Computed values

1. SnSiO4 (Cmmm): rMS-RPBEl unit cell volume 121.6 Å³, number of formula units Z 2
2. Na3LiO2 (Ibam): r2SCAN unit cell volume 319.0 Å³, number of formula units Z 4